DFT results

Calculations on CuNi₂S₅Te (space group Cm) with r2SCAN+rVV10 (remark: doubtful: it includes the strain energy of another functional's geometry) yield a mixing enthalpy with respect to C2/m Ni₂CuTe₆ and C2/m Ni₂CuS₆ of 45.12 meV per atom.